r²SCAN gives La₂Co₂In₂C in C2/m a La 5d PDOS per atom integrated over occupied states of 2.1, a centroid of the occupied La 5d PDOS (EF = 0) of -2.18 eV, a La 4f PDOS per atom integrated over occupied states of 0.2, a centroid of the occupied La 4f PDOS (EF = 0) of -1.56 eV, a Co 3d PDOS per atom integrated over occupied states of 7.8 and a centroid of the occupied Co 3d PDOS (EF = 0) of -1.74 eV.

r²SCAN gives Rb₂AmO₄ in I4/mmm a Rb 4p PDOS per atom integrated over occupied states of 5.9, a centroid of the occupied Rb 4p PDOS (E_VBM = 0) of -10.08 eV, an Am 6d PDOS per atom integrated over occupied states of 1.6, a centroid of the occupied Am 6d PDOS (E_VBM = 0) of -3.58 eV, an Am 5f PDOS per atom integrated over occupied states of 5.8 and a centroid of the occupied Am 5f PDOS (E_VBM = 0) of -2.16 eV.

r²SCAN gives Ru4Ga3B2 in P4/mmm a B 2p PDOS per atom integrated over occupied states of 2.3 and a centroid of the occupied B 2p PDOS (EF = 0) of -4.88 eV.

r²SCAN predicts that CaLuAl₃O₇ in P2₁ has an O 2p PDOS per atom integrated over occupied states of 5.2 and a centroid of the occupied O 2p PDOS (E_VBM = 0) of -1.97 eV.

r²SCAN+rVV10 predicts that Cs₂CaCuBr₅ in Cmc2₁ has a Cs 5p PDOS per atom integrated over occupied states of 6.0, a centroid of the occupied Cs 5p PDOS (E_VBM = 0) of -8.28 eV, a Cu 3d PDOS per atom integrated over occupied states of 9.9, a centroid of the occupied Cu 3d PDOS (E_VBM = 0) of -0.68 eV, a Br 4p PDOS per atom integrated over occupied states of 5.7 and a centroid of the occupied Br 4p PDOS (E_VBM = 0) of -3.15 eV.

r²SCAN gives Sr3In4Al2 in C2/m an In 5s PDOS per atom integrated over occupied states of 1.2, a centroid of the occupied In 5s PDOS (EF = 0) of -5.90 eV, an In 5p PDOS per atom integrated over occupied states of 2.6, a centroid of the occupied In 5p PDOS (EF = 0) of -2.18 eV, an Al 3p PDOS per atom integrated over occupied states of 2.4 and a centroid of the occupied Al 3p PDOS (EF = 0) of -2.55 eV.

r²SCAN predicts that FeRh3Ga2 in P-3m1 has a Ga 4p PDOS per atom integrated over occupied states of 2.2 and a centroid of the occupied Ga 4p PDOS (EF = 0) of -4.60 eV.

r²SCAN+rVV10 gives C10H24Ga2I6P2 in P-1 a Ga 4s PDOS per atom integrated over occupied states of 1.1, a centroid of the occupied Ga 4s PDOS (E_VBM = 0) of -6.75 eV, a Ga 4p PDOS per atom integrated over occupied states of 1.9, a C 2p PDOS per atom integrated over occupied states of 3.4, a P 3p PDOS per atom integrated over occupied states of 2.9 and a H 1s PDOS per atom integrated over occupied states of 0.7.

r²SCAN gives EuMgRh in P6̄2m a Eu 5d PDOS per atom integrated over occupied states of 1.9, a centroid of the occupied Eu 5d PDOS (EF = 0) of -2.04 eV, a Eu 4f PDOS per atom integrated over occupied states of 6.8, a centroid of the occupied Eu 4f PDOS (EF = 0) of -0.32 eV, a Rh 4d PDOS per atom integrated over occupied states of 8.7 and a centroid of the occupied Rh 4d PDOS (EF = 0) of -1.88 eV.

r²SCAN predicts that ZrAg₃ in Pmmn has a Zr 4d PDOS per atom integrated over occupied states of 3.2, a centroid of the occupied Zr 4d PDOS (EF = 0) of -2.15 eV, an Ag 4d PDOS per atom integrated over occupied states of 9.7 and a centroid of the occupied Ag 4d PDOS (EF = 0) of -5.22 eV.

r²SCAN gives TiPdPtZn in F-43m a Ti 3d PDOS per atom integrated over occupied states of 2.8, a centroid of the occupied Ti 3d PDOS (EF = 0) of -2.71 eV, a Pd 4d PDOS per atom integrated over occupied states of 9.3, a centroid of the occupied Pd 4d PDOS (EF = 0) of -3.71 eV, a Pt 5d PDOS per atom integrated over occupied states of 9.0 and a centroid of the occupied Pt 5d PDOS (EF = 0) of -4.01 eV.

r²SCAN+rVV10 gives Na₂Sr₃Br₈ in C2/m a Br 4p PDOS per atom integrated over occupied states of 5.8 and a centroid of the occupied Br 4p PDOS (E_VBM = 0) of -0.96 eV.

r²SCAN gives BaPd₂As₂ in P2₁/m a Ba 5p PDOS per atom integrated over occupied states of 6.0, a centroid of the occupied Ba 5p PDOS (EF = 0) of -13.19 eV, a Pd 4d PDOS per atom integrated over occupied states of 9.3, a centroid of the occupied Pd 4d PDOS (EF = 0) of -3.19 eV, an As 4s PDOS per atom integrated over occupied states of 1.7 and a centroid of the occupied As 4s PDOS (EF = 0) of -11.01 eV.

r²SCAN+rVV10 gives C₈H₂₀NiO₈ in P1̄ a Ni 3d PDOS per atom integrated over occupied states of 8.3, a centroid of the occupied Ni 3d PDOS (E_VBM = 0) of -1.00 eV, a H 1s PDOS per atom integrated over occupied states of 0.6, a centroid of the occupied H 1s PDOS (E_VBM = 0) of -5.51 eV, a C 2p PDOS per atom integrated over occupied states of 2.8 and a centroid of the occupied C 2p PDOS (E_VBM = 0) of -4.69 eV.

r²SCAN gives LaSc₄Ag₅ in P4/mmm a La 5d PDOS per atom integrated over occupied states of 2.5, a centroid of the occupied La 5d PDOS (EF = 0) of -1.51 eV, a La 4f PDOS per atom integrated over occupied states of 0.2, a centroid of the occupied La 4f PDOS (EF = 0) of -1.29 eV, a Sc 3d PDOS per atom integrated over occupied states of 1.8 and a centroid of the occupied Sc 3d PDOS (EF = 0) of -1.76 eV.

r²SCAN predicts that YZrAu₆ in Pmm2 has an Y 4d PDOS per atom integrated over occupied states of 2.3, a centroid of the occupied Y 4d PDOS (EF = 0) of -3.28 eV, a Zr 4d PDOS per atom integrated over occupied states of 3.1, a centroid of the occupied Zr 4d PDOS (EF = 0) of -2.87 eV, an Au 5d PDOS per atom integrated over occupied states of 9.6 and a centroid of the occupied Au 5d PDOS (EF = 0) of -4.82 eV.

r²SCAN predicts that SrFeRhGe2 in I-4m2 has a Ge 4p PDOS per atom integrated over occupied states of 3.2 and a centroid of the occupied Ge 4p PDOS (EF = 0) of -3.07 eV.

r²SCAN predicts that EuCd₂ in Imma has a Eu 5d PDOS per atom integrated over occupied states of 2.0, a centroid of the occupied Eu 5d PDOS (EF = 0) of -1.91 eV, a Eu 4f PDOS per atom integrated over occupied states of 6.9, a centroid of the occupied Eu 4f PDOS (EF = 0) of -0.40 eV, a Cd 4d PDOS per atom integrated over occupied states of 9.9 and a centroid of the occupied Cd 4d PDOS (EF = 0) of -9.01 eV.

r²SCAN gives Pd₂Pt₄In₂B in I4/mmm an In 5p PDOS per atom integrated over occupied states of 2.0, a centroid of the occupied In 5p PDOS (EF = 0) of -4.65 eV, a B 2p PDOS per atom integrated over occupied states of 2.4 and a centroid of the occupied B 2p PDOS (EF = 0) of -6.13 eV.

r²SCAN+rVV10 predicts that SrAu2BiSb in P21/m has a Sb 5s PDOS per atom integrated over occupied states of 1.8, a centroid of the occupied Sb 5s PDOS (EF = 0) of -9.90 eV, a Sb 5p PDOS per atom integrated over occupied states of 4.0 and a centroid of the occupied Sb 5p PDOS (EF = 0) of -3.42 eV.

r²SCAN predicts that LaPtO3 in C2/m has a La 5d PDOS per atom integrated over occupied states of 1.1, a centroid of the occupied La 5d PDOS (E_VBM = 0) of -3.95 eV, a La 4f PDOS per atom integrated over occupied states of 0.2, a centroid of the occupied La 4f PDOS (E_VBM = 0) of -3.05 eV, a Pt 5d PDOS per atom integrated over occupied states of 7.9 and a centroid of the occupied Pt 5d PDOS (E_VBM = 0) of -3.47 eV.

r²SCAN+U gives La₄MgMo₂O₁₂ in P1̄ an O 2p PDOS per atom integrated over occupied states of 4.8 and a centroid of the occupied O 2p PDOS (E_VBM = 0) of -3.32 eV.

r²SCAN+rVV10 predicts that Pd2RhTe6 in P-31m has a Pd 4d PDOS per atom integrated over occupied states of 9.1, a centroid of the occupied Pd 4d PDOS (EF = 0) of -3.77 eV, a Rh 4d PDOS per atom integrated over occupied states of 8.3, a centroid of the occupied Rh 4d PDOS (EF = 0) of -2.81 eV, a Te 5s PDOS per atom integrated over occupied states of 1.9 and a centroid of the occupied Te 5s PDOS (EF = 0) of -11.63 eV.

r²SCAN predicts that SrBi₂O₆ in P6₃/mcm has a Bi 6s PDOS per atom integrated over occupied states of 1.0, a centroid of the occupied Bi 6s PDOS (E_VBM = 0) of -8.35 eV, a Bi 6p PDOS per atom integrated over occupied states of 1.1, a centroid of the occupied Bi 6p PDOS (E_VBM = 0) of -3.51 eV, an O 2p PDOS per atom integrated over occupied states of 5.0 and a centroid of the occupied O 2p PDOS (E_VBM = 0) of -1.60 eV.

r²SCAN gives Zr₂CuAu₃Al₂ in P3m1 a Zr 4d PDOS per atom integrated over occupied states of 3.1, a centroid of the occupied Zr 4d PDOS (EF = 0) of -2.62 eV, a Cu 3d PDOS per atom integrated over occupied states of 9.7, a centroid of the occupied Cu 3d PDOS (EF = 0) of -3.50 eV, an Au 5d PDOS per atom integrated over occupied states of 9.5 and a centroid of the occupied Au 5d PDOS (EF = 0) of -5.82 eV.

r²SCAN predicts that ZrTiCu₂Ge₄ in P4mm has a Ge 4s PDOS per atom integrated over occupied states of 1.4, a centroid of the occupied Ge 4s PDOS (EF = 0) of -8.72 eV, a Ge 4p PDOS per atom integrated over occupied states of 2.9 and a centroid of the occupied Ge 4p PDOS (EF = 0) of -3.29 eV.

r²SCAN+rVV10 gives CaLa4Te5 in I4/m a La 5d PDOS per atom integrated over occupied states of 2.2, a La 4f PDOS per atom integrated over occupied states of 0.2, a centroid of the occupied La 4f PDOS (EF = 0) of -2.09 eV, a Te 5s PDOS per atom integrated over occupied states of 1.6, a centroid of the occupied Te 5s PDOS (EF = 0) of -12.26 eV and a Te 5p PDOS per atom integrated over occupied states of 4.5.

r²SCAN+rVV10 predicts that C₈H₆BrCl₃O in P1̄ has a C 2p PDOS per atom integrated over occupied states of 2.6, a centroid of the occupied C 2p PDOS (E_VBM = 0) of -5.08 eV, a H 1s PDOS per atom integrated over occupied states of 0.7, a centroid of the occupied H 1s PDOS (E_VBM = 0) of -5.59 eV, an O 2p PDOS per atom integrated over occupied states of 4.3 and a centroid of the occupied O 2p PDOS (E_VBM = 0) of -4.19 eV.

r²SCAN gives Ca2RhZn6 in P-3m1 a Rh 4d PDOS per atom integrated over occupied states of 8.9, a centroid of the occupied Rh 4d PDOS (EF = 0) of -2.19 eV, a Zn 3d PDOS per atom integrated over occupied states of 10 and a centroid of the occupied Zn 3d PDOS (EF = 0) of -7.51 eV.

r²SCAN+rVV10 predicts that CsAgPb₂Cl₆ in P1 has a Pb 6p PDOS per atom integrated over occupied states of 1.3, a Cl 3p PDOS per atom integrated over occupied states of 5.5 and a centroid of the occupied Cl 3p PDOS (E_VBM = 0) of -2.36 eV.

r²SCAN+rVV10 predicts that C₁₉H₁₃NO in P1̄ has a C 2p PDOS per atom integrated over occupied states of 2.8, a centroid of the occupied C 2p PDOS (E_VBM = 0) of -5.16 eV, a H 1s PDOS per atom integrated over occupied states of 0.7, a centroid of the occupied H 1s PDOS (E_VBM = 0) of -6.15 eV, an O 2p PDOS per atom integrated over occupied states of 4.7 and a centroid of the occupied O 2p PDOS (E_VBM = 0) of -3.11 eV.

r²SCAN+rVV10 gives RbSH in R3m a Rb 4p PDOS per atom integrated over occupied states of 6.0, a centroid of the occupied Rb 4p PDOS (E_VBM = 0) of -9.78 eV, a H 1s PDOS per atom integrated over occupied states of 0.6, a centroid of the occupied H 1s PDOS (E_VBM = 0) of -5.37 eV, a S 3p PDOS per atom integrated over occupied states of 5.0 and a centroid of the occupied S 3p PDOS (E_VBM = 0) of -1.16 eV.